Calculated properties

DFT-r2SCAN gives Ti2Co7 in Fmmm a net moment of 1.0 μB per atom.

r2SCAN+rVV10 gives KNaSi2O5 in P21/c a net moment of 0.0 μB per atom.